Computed values

| Compound | Space group | Case | Method | Remark | Result |
|---|---|---|---|---|---|
| tetragonal Hf4Te3Se | I4mm, No. 107 | - | HSE06+D3(BJ) | doubtful: it relaxed to a cell whose proportions differ from the given one's by over 8% | volume 21.3 A^3/atom |
| trigonal Ba3Pd6Sb2As | P-3m1, No. 164 | - | r²SCAN+rVV10 | - | interband contribution to ε_2 at 0.5 eV 23; interband contribution to ε_2 at 0.75 eV 18; interband contribution to ε_2 at 1 eV 18; interband contribution to ε_2 at 1.25 eV 15; interband contribution to ε_2 at 1.5 eV 13; interband contribution to ε_2 at 2 eV 12 |
| hexagonal Zr3Rh2AuAl3 | P-62m, No. 189 | - | r2SCAN meta-GGA | - | principal EFG component V_zz at the Al site 2.04 ×10²¹ V/m²; η_Q(Al) 0.77; Al quadrupolar coupling constant C_Q (absolute value) 7.24 MHz; highest nuclear quadrupole resonance frequency of aluminum 1.99 MHz |
| orthorhombic hafnium silicate | Cmmm, No. 65 | -2.4% biaxial strain parallel to (010) | AM05 | - | calculated E_g (direct) 1.912 eV |